Calculated properties

r2SCAN meta-GGA run on CuMg2GaSe4 (space group I-42m) finished: maximum e33 over all directions = 0.16 C/m2, maximum d33 over all directions = 2.7 pC/N, largest piezoelectric shear constant d = 5.7 pC/N, abs(dh) = 0.0 pC/N, highest longitudinal piezoelectric coefficient g = 35.6 mV m/N, highest electromechanical coupling constant K² (thickness mode) = 0.3 %
r2SCAN meta-GGA run on SrLa5F17 (space group P1) finished: maximum e33 over all directions = 0.53 C/m2, abs(dh) = 3.3 pC/N
r²SCAN+U and HSE06 run on InGaCrF6 (space group C2) finished: maximum e33 over all directions = 0.27 C/m2, maximum d33 over all directions = 7.9 pC/N, largest piezoelectric shear constant d = 14.6 pC/N, abs(dh) = 8.3 pC/N, highest longitudinal piezoelectric coefficient g = 91.7 mV m/N, highest electromechanical coupling constant K² (thickness mode) = 1.8 %
r2SCAN meta-GGA run on CaSc2ZrO6 (space group R3) finished: maximum e33 over all directions = 0.86 C/m2, maximum d33 over all directions = 4.5 pC/N, largest piezoelectric shear constant d = 5.1 pC/N, abs(dh) = 3.2 pC/N, highest longitudinal piezoelectric coefficient g = 28.0 mV m/N, highest electromechanical coupling constant K² (thickness mode) = 2.1 %